DFT results

SevenNet-0 (machine-learned potential) gives Pb$_6$Sn$_2$Se$_3$Te$_5$ (space group Amm2) a conventional cell volume (32 atoms) of 1052 Å³.
HSE06 gives YScAl$_2$N$_4$ (space group I-4m2) a cell volume V of 174.0 Å³ and a number of formula units Z of 2.
MS0 gives Rb$_2$CsIrO$_6$ (space group Fm-3m) a unit cell volume of 825.6 Å³ and a number of atoms in the cell of 40.
MS2 gives GaBP$_2$ (space group P3m1) a unit-cell volume (8 atoms) of 127.6 Å³.
r2SCAN-L predicts that MgZrN$_2$ (space group R-3m) has a conventional cell volume (hexagonal axes, 12 atoms) of 136.7 Å³.
r2SCAN+U gives Fe$_3$RhO$_6$ (space group R3) a unit cell volume (hexagonal axes) of 308.7 Å³ and a number of formula units Z of 3.
r2SCAN+U predicts that NaFeF$_3$ (space group Cmcm) has a cell volume V of 234.2 Å³ and a number of formula units Z of 4.
BLYP gives marcasite-type FeSe$_2$ a volume of the conventional unit cell of 107.4 Å³, a number of formula units Z of 2 and a volume per atom of 17.90 Å³.
PBE gives KCu$_4$S$_3$ (space group P4/mmm) a volume of the unit cell of 142.6 Å³ and a number of formula units Z of 1.
r2SCAN+rVV10 predicts that CuAl$_5$ (space group P4/mmm) has a unit cell volume of 89.82 Å³ and a number of formula units Z of 1.
PBEsol predicts that ZrSiSe (space group P4/nmm) has a unit cell volume of 108.0 Å³, a number of atoms in the cell of 6 and a volume per atom of 18.01 Å³.
PBEsol gives Ca$_2$CuAl$_7$ (space group P4mm) a unit cell volume (10 atoms) of 195.0 Å³.
HSE06 gives CaTeO3 (space group P21) a volume of the unit cell (30 atoms) of 530.4 Å³.
PET-MAD-S 1.6 (machine-learned potential) gives NH$_4$At (space group P-43m) a volume of the unit cell of 87.98 Å³ and a number of atoms in the cell of 6.
LDA predicts that Ti$_2$InAl$_3$ (space group Cmmm) has a unit cell volume of 193.6 Å³ and a number of formula units Z of 2.
PBE gives NbAs (space group I4$_1$md) a unit cell volume (Z = 4) of 141.4 Å³ and a volume per atom of 17.68 Å³.